Calculated properties

- Ca2NF [P-3m1, no. 164]: GGA-PBE conventional cell volume 64.19 Å³, number of formula units Z 1
- RuZn [P4/nmm, no. 129]: r²SCAN unit cell volume (4 atoms) 54.00 Å³
- SrPbAlNbO6 [F-43m, no. 216]: OFR2 unit cell volume (40 atoms) 474.6 Å³
- ScCo4Al8 [I4/mmm]: GGA-PBEsol cell volume V (Z = 2) 352.0 Å³
- Sc2Ni3MnGe4 [P-4m2, no. 115]: MACE-MPA-0 (machine-learned potential) cell volume 154.7 Å³, number of atoms in the cell 10
- CrTiTaC3 [Imm2, no. 44]: r²SCAN unit-cell volume (12 atoms) 123.0 Å³
- AlBN2 [R3m, no. 160]: LAK volume of the unit cell (hexagonal axes, Z = 3) 99.55 Å³
- Ta2V [P4/mmm, no. 123]: r2SCAN+D3(BJ)-ATM unit cell volume (Z = 2) 98.20 Å³
- ZrMoSe3Te [P3m1, no. 156]: rVV10 cell volume (6 atoms) 147.9 Å³
- Sc2AuO2 [I4/mmm, no. 139]: r2SCAN+rVV10 cell volume V 145.8 Å³, number of formula units Z 2
- Tl2CrCl3F [Cmmm, no. 65]: r2SCAN+U+rVV10 cell volume V (14 atoms) 322.0 Å³
- PtCu5 [Pmmm, no. 47]: PET-OMat-S (machine-learned potential) cell volume 75.28 Å³, number of atoms in the cell 6
- NaLiRu2O6 [C2, no. 5]: r²SCAN volume of the unit cell 221.0 Å³, number of atoms in the cell 20
- SiGeS4 [P21]: SCAN+rVV10 cell volume 282.4 Å³, number of formula units Z 2, volume per atom 23.54 Å³
- Sr3O2(SO4) [P21/c, no. 14]: r²SCAN volume of the conventional unit cell 1244 Å³, number of formula units Z 8
- β-Lu2Si2O7: GGA-PBE volume of the conventional unit cell (22 atoms) 284.9 Å³
- LaBiAl2O6 [R32, no. 155]: MACE-MPA-0+D3(BJ) (machine-learned potential) unit cell volume (hexagonal axes) 329.2 Å³, number of formula units Z 3
- C12H16Cl2AuN4O2 [P-1]: rVV10 cell volume (Z = 1) 371.1 Å³
- CsAg2I3 [Pnma, no. 62]: r2SCAN+rVV10 volume of the unit cell 924.2 Å³, number of formula units Z 4
- AgTl3As2Se2 [P-4m2]: PET-OMAD-S (machine-learned potential) volume of the conventional unit cell 234.8 Å³, number of atoms in the cell 8
- OsSb2 [Pnnm]: GGA-PBEsol conventional cell volume (6 atoms) 127.7 Å³, volume per atom 21.28 Å³
- NbPtAl [P-62m]: PET-OMAD-S (machine-learned potential) volume of the conventional unit cell 141.2 Å³, number of atoms in the cell 9
- Na2UTe2O10 [C2/m, no. 12]: r²SCAN unit cell volume (Z = 2) 418.5 Å³, volume per atom 13.95 Å³
- InAl3BSb5 [R3m, no. 160]: r²SCAN volume of the unit cell (hexagonal axes) 850.9 Å³, number of formula units Z 3, volume per atom 28.36 Å³
- BaSr2TiAl2O9 [P-3m1, no. 164]: r²SCAN volume of the unit cell (15 atoms) 174.4 Å³
- Rb2CuAgZn2Se4 [C2/m, no. 12]: GGA-PBEsol unit-cell volume 517.4 Å³, number of atoms in the cell 20, volume per atom 25.87 Å³
- Mn3NbZn8 [P3m1, no. 156]: GGA-PBEsol volume of the conventional unit cell 163.4 Å³, number of formula units Z 1
- Y2Ir3Ga [R-3m, no. 166]: GGA-PBEsol volume of the conventional unit cell (hexagonal axes) 315.2 Å³, number of atoms in the cell 18
- SiC [P-4m2]: GFN1-xTB (tight binding) unit cell volume (Z = 4) 90.50 Å³, volume per atom 11.31 Å³
- NaAuO2 [Cmcm, no. 63]: GGA-PBEsol unit cell volume 238.2 Å³, number of atoms in the cell 16
- WHfS4 [Cmm2, no. 35]: r2SCAN+D3(BJ) unit cell volume (12 atoms) 240.0 Å³, volume per atom 20.00 Å³
- Hf2Ti7C6 [R-3, no. 148]: r²SCAN volume of the conventional unit cell (hexagonal axes) 575.1 Å³, number of atoms in the cell 45, volume per atom 12.78 Å³